crystal & space group & system & method & remark & E$_f$(q = +3, E$_F$ = E$_{VBM}$) [eV] & E$_f$(q = +2, E$_F$ = E$_{VBM}$) [eV] & E$_f$(q = +1, E$_F$ = E$_{VBM}$) [eV] & E$_f$(q = 0, E$_F$ = E$_{VBM}$) [eV] & E$_f$(q = -1, E$_F$ = E$_{VBM}$) [eV] & E$_f$(q = -2, E$_F$ = E$_{VBM}$) [eV] \\
\hline
B$_6$Ba$_2$MgO$_{12}$ & R-3 & Cr$_\text{Mg}$, under the most favorable growth conditions for the defect & r2SCAN with HSE06 band edges & further charges may be stable & -3.74 & -4.64 & -3.73 & 1.09 & 7.76 & 14.03 \\